Simulation summary

compound	symmetry	theory	result
beryllium-doped GaAs with a dopant concentration of 10^20.6 cm⁻³, annealed at 400 °C after growth at 700 °C, an anion share of 0.38 and a hydrogen partial pressure of 10^−1 bar	-	VASP (PBEsol)	log₁₀ of the free-hole density nh in cm⁻³ 20.60; supersaturation Δμ 0.0793 eV
RbKTc2Cl6	Fm-3m, cubic	DFT-r2SCAN	maximum local magnetic moment 3.56 μB; μ0M 0.00 T; E(lowest non-FM order) − E(FM) -309 meV per magnetic atom